{"formula": "Nb2MoFe", "sg": "P4/mmm", "xc": "r²SCAN", "stiffness coefficient c11 [GPa]": 321, "stiffness coefficient c12 [GPa]": 122, "stiffness coefficient c13 [GPa]": 122, "stiffness coefficient c33 [GPa]": 328, "stiffness coefficient c44 [GPa]": 47.2, "stiffness coefficient c66 [GPa]": 43.3}
{"formula": "Mg3Rh2PtIn3", "sg": "P-62m", "xc": "r²SCAN", "interband imaginary permittivity ε″ at 3 eV": 13, "interband imaginary permittivity ε″ at 5 eV": 7.6}
{"formula": "Sc8O11", "sg": "P212121", "case": "no spin", "xc": "r²SCAN", "volume [Å^3/atom]": 13}
{"formula": "V3Se4", "sg": "C2/m", "case": "at 300 K", "xc": "r²SCAN", "frequency below which phonons contribute 50% of κL [cm-1]": 67, "frequency below which phonons contribute 90% of κL [cm-1]": 148}